Computed values

[r²SCAN] cubic CoRuSnZr (space group F4̄3m, #216): absorption cross section per unit volume of a small sphere in water from 400 to 700 nm = 7.0 μm²/μm³, absorption cross section per unit volume of a small sphere in water from 700 to 1350 nm = 4.4 μm²/μm³
[r²SCAN] Cu3NbSeS3 (space group R3m): bulk modulus = 42 GPa
[r²SCAN] Nb6OsPt (space group Pm-3): reflectivity for light of wavelength 450 nm = 62 %, reflectivity for light of wavelength 550 nm = 66 %, reflectivity for light of wavelength 633 nm = 67 %, reflectivity for light of wavelength 650 nm = 68 %
[r2SCAN and r2SCAN+rVV10] tetragonal Ag₂CdSe₄Si (space group I4̄2m, #121): high-frequency dielectric constant ε_∞ = 7.22, vibrational part of the static dielectric constant = 2.96, real part of the refractive index = 2.69, birefringence magnitude = 0.018, normal-incidence reflectance below the band gap = 0.209, electronic polarizability = 32.6 Å³ per formula unit
[r²SCAN] rhombohedral HgMg₄S₂Te₃ (space group R3m, #160): hole conductivity effective mass (directional harmonic mean) = 0.285 m0
[WC] trigonal GeSi₂Sn (space group P3m1, #156), (101̄0) biaxial strain, ε_∥ = -3%, ε_⊥ = 0: electronic DOS in a window of about ±0.2 eV centered on the Fermi energy = 0.154 states/eV per atom, Fermi velocity averaged over the Fermi surface = 4.385 10⁵ m/s
[r²SCAN] tetragonal AlIn₅Mg₄ (space group P4/m, #83): bulk modulus = 48 GPa
[r2SCAN+rVV10] R-3 MgPSe3(0001) on R3m MoS2(0001): W_sep = 0.28 J m-2, shortest distance across the interface = 3.52 Å, dipole-induced potential shift at the interface = -0.06 eV
[r²SCAN] monoclinic CaP₂Si (space group C2/c, #15): average Bader volume of Ca = 14.3 Å3, average Bader volume of Si = 8.5 Å3, average Bader volume of P = 31.4 Å3
[r²SCAN] tetragonal LiNaS (space group P4/nmm, #129), calculated at 300 K: phonon thermal conductivity in the a direction inside one 100 nm grain = 3.8 W m-1 K-1, b-axis lattice thermal conductivity of a single 100 nm grain = 3.8 W m-1 K-1, intragrain lattice thermal conductivity along c for a grain size of 100 nm = 3.0 W m-1 K-1
[r²SCAN] tetragonal Ga₂SnY₂ (space group P4/mbm, #127): Y 4d electron count per atom (filled states) = 2.1, occupied Y 4d band centre relative to E_F = -2.20 eV, Ga 4s electron count per atom (filled states) = 1.1, occupied Ga 4s band centre relative to E_F = -6.77 eV, Ga 4p electron count per atom (filled states) = 2.3, occupied Ga 4p band centre relative to E_F = -2.80 eV
[r2SCAN + spin-orbit coupling] tetragonal As₄CdIn₂Si (space group I4̄2m, #121) (remark: The undoped crystal's own electrons and holes change the coefficient by 10 μV/K or more up to 10¹⁹ per cm³ at 900 K, and the second set's often at heavier doping and lower temperature too. Those values hang on the gap, and on giving electrons and holes the same relaxation time. r2SCAN usually makes a gap too narrow. HSE06 gives these bands a gap of 0.94 eV): intrinsic a-axis conductivity normalised by the relaxation time τ at 600 K = 0.0099 ×10¹⁸ per Ω m s, intrinsic a-axis conductivity normalised by the relaxation time τ at 900 K = 0.13 ×10¹⁸ per Ω m s, intrinsic σ/τ along c at 600 K = 0.0097 ×10¹⁸ per Ω m s, intrinsic σ/τ along c at 900 K = 0.13 ×10¹⁸ per Ω m s
[GGA-PBEsol] CaBi2O6 (space group P-31m): lowest ω_opt(Γ) (< 0 if imaginary) = 72.31 cm^-1
[AMSET without the carriers' screening of phonons (r2SCAN's bands fitted to HSE06's, with spin-orbit coupling)] 1T-Se₂Zr, temperature: 900, bands: hse06, carriers: electrons, doping: 19: AMSET-predicted Seebeck coefficient α at 900 K for 10¹⁹ cm⁻³ electron doping = -439 μV/K, AMSET power factor at 900 K and optimal electron doping along the most favourable axis = 43.1 μW/(cm K²), n-type power factor anisotropy at 900 K (AMSET, best-axis peak over worst-axis value at the same doping) = 23.7
[r²SCAN] Pt2CuB (space group Cmcm): DOS at E_F with SOC = 0.26 per eV per atom, cohesive energy E_c including the spin-orbit interaction = 5.33 eV atom⁻¹
[r²SCAN] NiAg2Cu5 (space group Cm): electronic DOS in a window of about ±0.4 eV centered on the Fermi energy = 0.456 states/eV per atom